K1 Rb3 S2 [#115] was studied in HSE, where its formation energy equals -1.09 eV per atom.
Within r2SCAN+U, Co1 Ge1 O6 Y2 [#14] is found to have a formation energy of -2.86 eV per atom.
Within r²SCAN, Ge2 O6 Rb5 [#15] is found to have a formation energy of -1.68 eV per atom.
Within OFR2, Au1 Ga1 Hf4 N2 [#187] (remark: doubtful: it includes the strain energy of another functional's geometry) is found to have a formation energy of -1.25 eV per atom.
Hf1 Ru1 Si1 [#187] was studied in RPA@r2SCAN, where its formation energy equals -0.64 eV per atom.
C2 Zr3 [#12] was studied in GGA-PBEsol, where its formation energy equals -0.84 eV per atom.
Within r²SCAN, Nb5Mo4Mn [P4/mmm] is found to have a formation energy of -0.08 eV per atom.
RhBrCl2 [C2/m] was studied in r2SCAN+rVV10, where its formation energy equals -0.81 eV per atom.
MnHg3Se4 [P-43m] was studied in MACE-MPA-0 (machine-learned potential), where its formation energy equals -0.28 eV per atom.
Within r²SCAN, Ga4 Mn1 O8 [#12] is found to have a formation energy of -2.06 eV per atom.
Al5N2SbP2 [Cm] was studied in SCAN+rVV10, where its formation energy equals -0.73 eV per atom.
Within r2SCAN+rVV10, Rb3 Se3 Zr1 [#12] is found to have a formation energy of -1.43 eV per atom.